Simulation summary

rhombohedral AlLaO3
functional: revPBE+D3
volume of the conventional unit cell (hexagonal axes): 327.0 Å³
number of formula units Z: 6

CuLa3GeSe7 (P63)
functional: PET-MAD-S 1.6 (machine-learned potential)
volume of the conventional unit cell: 622.2 Å³
number of formula units Z: 2
volume per atom: 25.93 Å³

Hg3Pt3La2 (Amm2)
functional: r2SCAN meta-GGA
volume of the conventional unit cell: 369.4 Å³
number of formula units Z: 2
volume per atom: 23.09 Å³

PaTe5 (Cmcm)
functional: rev-vdW-DF2
volume of the conventional unit cell (Z = 4): 870.0 Å³
volume per atom: 36.25 Å³

HfSnSe4 (C2/m)
functional: PBE+D3(BJ)
volume of the conventional unit cell (Z = 2): 301.5 Å³

SnRb2Cl4 (C2/m)
functional: BEEF-vdW
volume of the conventional unit cell (14 atoms): 479.6 Å³

GaScO3 (P63/mmc)
functional: HSE06 hybrid DFT
volume of the conventional unit cell: 109.8 Å³
number of atoms in the cell: 10

delafossite InCuO2
functional: SevenNet-l3i5 (machine-learned potential)
volume of the conventional unit cell (hexagonal axes): 170.3 Å³
number of atoms in the cell: 12
volume per atom: 14.19 Å³

Mg6N2PSb (P4/mmm)
functional: DFT (PBEsol)
volume of the conventional unit cell (10 atoms): 153.2 Å³
volume per atom: 15.32 Å³

ZrSi2C3 (Imm2)
functional: vdW-DF
volume of the conventional unit cell (Z = 2): 152.6 Å³

Mg2NF (R-3m)
functional: r2SCAN meta-GGA
volume of the conventional unit cell (hexagonal axes, 12 atoms): 131.2 Å³

Ge5Sn (I-4m2)
functional: DFT (PBEsol)
volume of the conventional unit cell: 297.4 Å³
number of formula units Z: 2

SnCuCa (P4/nmm)
functional: HSE06 hybrid DFT
volume of the conventional unit cell: 142.0 Å³
number of formula units Z: 2
volume per atom: 23.66 Å³

GaInRbCsO4 (I-4)
functional: PET-MAD-S 1.6 (machine-learned potential)
volume of the conventional unit cell: 298.8 Å³
number of formula units Z: 2

In2CTe (R3m)
functional: DFT (PBEsol)
volume of the conventional unit cell (hexagonal axes): 290.3 Å³
number of formula units Z: 3

Mn4PdNi5 (Pmmm)
functional: HSE06 hybrid DFT
remark: doubtful: it relaxed to a cell whose proportions differ from the given one's by over 8%
volume of the conventional unit cell: 131.2 Å³
number of formula units Z: 1

Nb2Ta2HfC5 (R-3m)
functional: PET-MAD-S 1.6 (machine-learned potential)
volume of the conventional unit cell (hexagonal axes): 342.3 Å³
number of formula units Z: 3

Mg2CaCs2Te4 (C2/m)
functional: DFT (PBEsol)
volume of the conventional unit cell (18 atoms): 661.4 Å³

B11 ZrAg (P4/nmm)
functional: rev-vdW-DF2
volume of the conventional unit cell (4 atoms): 79.28 Å³

Au9Ag2CuIn3 (P3m1)
functional: MACE-MPA-0 (machine-learned potential)
volume of the conventional unit cell: 315.3 Å³
number of atoms in the cell: 15

Cs2Tl2SnBr6 (C2/m)
functional: r2SCAN+rVV10
volume of the conventional unit cell: 874.9 Å³
number of formula units Z: 2
volume per atom: 39.77 Å³

Rb2NaP (P63/mmc)
functional: vdW-DF3-opt2
volume of the conventional unit cell: 265.6 Å³
number of atoms in the cell: 8

NiTiHfSi2 (I-4m2)
functional: r2SCAN+rVV10
volume of the conventional unit cell: 151.1 Å³
number of atoms in the cell: 10

Ba2Pd3ZnGe4 (P-4m2)
functional: r2SCAN meta-GGA
volume of the conventional unit cell: 211.7 Å³
number of formula units Z: 1
volume per atom: 21.17 Å³

Al2CoRu (P4/mmm)
functional: vdW-DF-cx
volume of the conventional unit cell: 50.23 Å³
number of atoms in the cell: 4

GeB2O3F2 (P31m)
functional: r2SCAN meta-GGA
volume of the conventional unit cell: 79.28 Å³
number of formula units Z: 1

GaAl3Cd2S8 (C2)
functional: DFT (PBEsol)
volume of the conventional unit cell: 618.5 Å³
number of formula units Z: 2
volume per atom: 22.09 Å³

FeLi2BO4 (C2221)
functional: HSE06 hybrid DFT
volume of the conventional unit cell (Z = 4): 299.8 Å³

Ba2ErCu3O6 (P4/mmm)
functional: r2SCAN meta-GGA
volume of the conventional unit cell: 174.6 Å³
number of atoms in the cell: 12

CdBe2S2Se (R3m)
functional: DFT (PBEsol)
volume of the conventional unit cell (hexagonal axes, Z = 3): 327.3 Å³

CdTe (R3m)
functional: DFT (PBEsol)
volume of the conventional unit cell (hexagonal axes, Z = 9): 615.1 Å³

VSn3O5 (P21/c)
functional: r2SCAN+U+rVV10
volume of the conventional unit cell: 1115 Å³
number of formula units Z: 8
volume per atom: 15.49 Å³